Calculations on the (110) surface of ScHfIrCu (F-43m) (9.1 Å film) with GGA-PBEsol yield a surface energy of 1.63 J/m². With r²SCAN, we obtain for Al3Ni2Tm (No. 191) a states at the Fermi level per eV per atom of its element (Tm 5d) of 0.54, a states at the Fermi level per eV per atom of its element (Ni 3d) of 0.30 and a states at the Fermi level per eV per atom of its element (Al 3p) of 0.21. Calculations on PdAs2O6 (palladium(II) metaarsenate) (No. 162) with r²SCAN yield a volume of 10.6 Å³ per atom. Calculations on BaPr2CoS5 (I4/mcm) with HSE (remark: 4f levels left out) yield a calculated band gap of 2.27 eV. Calculations on holes in alpha-SnS (Pnma) with HSE06+SOC yield a highest power factor over relaxation time (600 K) of 18 ×10¹⁰ W/(m K² s) and a highest power factor over relaxation time (900 K) of 30 ×10¹⁰ W/(m K² s). With r²SCAN+rVV10 with HSE06 band edges, we obtain for a Zn antisite on the Cd site (Zn_Cd) in ordered Cd0.8Zn0.2Se (No. 160) (site 3a at 0 0 0.2, in the growth that favours it most) a formation energy with Fermi level at valence band top (charge 0) of -0.02 eV. Calculations on CoRb2Se2 (No. 72) with r²SCAN+rVV10 yield a volume of 30.9 Å³ per atom. Calculations on TlBiSe2 (thallium bismuth diselenide) (No. 166) (start: r²SCAN) with G0W0's levels and their symmetry (from r²SCAN, with HSE06's spin-orbit coupling) yield a margin of the class by G0W0 of 0.02 eV and an inversion energy by G0W0 (negative if inverted) of 0.02 eV. Calculations on AuBrCl3Fe (No. 1) with HSE yield a sizes of the largest moments within atomic spheres (Fe) of 3.88 μB, a sizes of the largest moments within atomic spheres (Cl) of 0.16 μB and a sizes of the largest moments within atomic spheres (Br) of 0.11 μB. With r²SCAN, we obtain for Cu2LaO2ScSe2 (No. 99) a gap slope with pressure of 42.7 meV/GPa, a calculated gap slope with log volume of -3.62 eV, a calculated least direct gap slope with log volume of -3.97 eV and a hydrostatic bulk modulus of 84.9 GPa. Calculations on PrCrO4 (I41/amd) with the RPA on the spins' coupling (on r²SCAN+U's orbitals) yield a lead of parallel spins by the RPA of -9 meV per magnetic atom. Calculations on AuSnSb2 (Cmmm) with r²SCAN+rVV10 yield a states at the Fermi level per eV per atom of its element (Au 5d) of 0.11, a states at the Fermi level per eV per atom of its element (Sn 5s) of 0.061, a states at the Fermi level per eV per atom of its element (Sn 5p) of 0.55, a states at the Fermi level per eV per atom of its element (Sb 5s) of 0.055 and a states at the Fermi level per eV per atom of its element (Sb 5p) of 0.41. With r²SCAN, we obtain for Co14GeNi (No. 38) a volume of 10.8 Å³ per atom. With r²SCAN, we obtain for Cd5MgS6 (No. 21) a bulk modulus of 61 GPa. Calculations on Mo7V3 (No. 12) with r²SCAN yield a resistivity times mean free path along worst axis of 8.82 ×10⁻¹⁶ Ω m². Calculations on LaY3Sc4O12 (Pm) with r²SCAN yield a mean Bader charge (La) of 2.11 e, a mean Bader charge (Y) of 2.22 e, a mean Bader charge (Sc) of 2.07 e and a mean Bader charge (O) of -1.42 e.